Simulation summary

Crystal; Symmetry; Case; experimental value; Method; Remark; Mean electron mass [electron masses]
C5H13ClN2O; P21, No. 4; -; -; r2SCAN+rVV10; -; 7.20
pure-silica chabazite (SiO2); R-3m; -; SiO2 (amorphous): electron mass 0.5 m_e (film, tunnelling effective mass, thermally grown thin oxide, Fowler-Nordheim tunnelling); DFT (r2SCAN); -; 0.71
UTl5Se5; C2/m, No. 12; -; -; r2SCAN+rVV10; -; 3.20
PtRb2FrO2; Pnnm, No. 58; -; -; r2SCAN+rVV10; -; 9.30
C17H19NO2; P21, No. 4; -; -; r2SCAN+rVV10; -; 5.90
PrRbHP3O10; P-1, No. 2; -; -; DFT (r2SCAN); -; 0.56
Co6O5F7; P1; -; -; r2SCAN+U; -; 3.20
RuNb3P6O24; R3, No. 146; -; -; DFT (r2SCAN); -; 30.00
hafnium(IV) sulfide; -; freestanding sheet; -; DFT-LDA; -; 0.42
BiSbTe3; P2/m, No. 10; -; -; DFT (PBEsol); doubtful: the gap is so narrow that the bands may be inverted; 0.09
Cd2PbSnBr4I4; P-1, No. 2; +2.25% biaxial strain in (100), no Poisson relaxation; -; r2SCAN+rVV10; -; 0.39
Rb2NaGaF6; Fm-3m; -; -; DFT (r2SCAN); -; 0.53
ZnMn2TiO6; R3; +1.5% biaxial strain in the (0001) plane; -; DFT (r2SCAN); doubtful: two programs disagree under PBEsol; 2.36
Mg2PbZnS4; P3m1; on the lattice of Mg2HgZnS4; -; hybrid DFT (HSE06); -; 0.63
MoTiSr2O6; C2/m, No. 12; -; -; r2SCAN+U; -; 0.70
Zr2UF11; Ibam, No. 72; -; -; r2SCAN+U; -; 3.30
Pb5Sn3O8; I4mm, No. 107; -; -; DFT (PBEsol); -; 0.28
bismuth(III) oxyiodide; -; freestanding sheet, under an in-plane biaxial strain of +0.75%; -; WC; -; 0.18
MnLaBa2Te5; Cmc21, No. 36; -; -; r2SCAN+rVV10; -; 6.10
MgK2ZnH6; Fm-3m; -; -; r2SCAN+D4; -; 0.30
HfPb2O4; P42/mbc, No. 135; -; -; DFT (PBEsol); -; 0.50
SrHfSb2O8; P-3; on the lattice of SrHfP2O8; -; MGGAC; -; 0.44
CaGeSe2; Pmn21; -; -; r2SCAN+rVV10; -; 0.36
C16H11F3N2O3; P-1, No. 2; -; -; r2SCAN+rVV10; -; 25.00